Crystal  Space group  Functional  Electron effective mass at 4° from [11−1] [m₀]  Electron effective mass at 12° from [1−11] [m₀]  Electron effective mass at 17° from [1−1−1] [m₀]
CsAgPb2Cl6  P1  r²SCAN+rVV10  0.39  1.0  2.5